DFT-PBE gives Co3Ir3W2 in Amm2 (remark: another spin order may be lower) a magnetic moment of 1.41 μB per formula unit.

DFT-PBEsol predicts that PtFe2MnGe2 in P3m1 (remark: another spin order may be lower) has a magnetic moment of 6.74 μB per formula unit.

DFT (r2SCAN) predicts that Th2C7 in P-3m1 has a magnetic moment of 0.00 μB per formula unit.

PBE+U predicts that Ga2Eu3As4 in C2/c has a magnetic moment of 21.00 μB per formula unit.

r2SCAN+U+rVV10 gives CrRb2I2Cl2 in Cmce a magnetic moment of 4.00 μB per formula unit.

DFT (r2SCAN) gives Sc3Th5 in Cmmm a magnetic moment of 0.00 μB per formula unit.

hybrid DFT (HSE06) predicts that MoNaO2 in C2/m has a magnetic moment of 0.00 μB per formula unit.

DFT (r2SCAN) gives L12 MnPt3 in Pm-3m a magnetic moment of 4.55 μB per formula unit.

r2SCAN+rVV10 predicts that Sn3In3Fe2O7 in R3m has a magnetic moment of 5.00 μB per formula unit.

PBE0 gives Ba7Ca(O2)8 in Cm a magnetic moment of 0.00 μB per formula unit.

r2SCAN+U gives AlCoY2O6 in R-3 a magnetic moment of 0.00 μB per formula unit.

hybrid DFT (HSE06) gives Co8TeO32S7 in Cmm2 (remark: the magnetic order is undecided) a magnetic moment of 0.00 μB per formula unit.